DFT results

| formula | symmetry | method | remark | formation enthalpy [eV/atom] |
|---|---|---|---|---|
| Fe2Nb4O13 | C2/m | HSE06 | - | -2.46 |
| cubic Ce$_2$Ac$_2$O$_7$ | Fd$\bar{3}$m, #227 | r²SCAN | - | -3.69 |
| hexagonal Ti$_6$Cd$_2$P | P$\bar{6}$2m, #189 | r²SCAN | - | -0.32 |
| CrFe2Ru | P4/mmm | r²SCAN | - | 0.10 |
| EuY2Se4 | Pnma | r²SCAN+rVV10 | - | -2.26 |
| SrLuZn2Ga2 | P-3m1 | TM | doubtful: it includes the strain energy of another functional's geometry | -0.47 |
| AgZnGaSe3 | Cm | r²SCAN+rVV10 | - | -0.60 |
| monoclinic ZrTaC | C2/m, #12 | r²SCAN+SOC | - | -0.70 |